When Na₇Sr₈CaMn₈H₄₈ (F222) is calculated with r2SCAN meta-GGA, the unit cell volume (Z = 4) is 3223 Å³ and the volume per atom is 11.19 Å³. We ran r2SCAN meta-GGA on Mg2Ir5GaB2 (P4/mbm) and found that its unit cell volume (Z = 2) is 258.4 Å³.